- sodium lithium neptunium bromide NaLi2NpBr8 [P-1]: r2SCAN+rVV10 calculated least direct gap 0.69 eV
- CoSnB2O6 [R-3]: r2SCAN+U elastic constant (C15) 10.9 GPa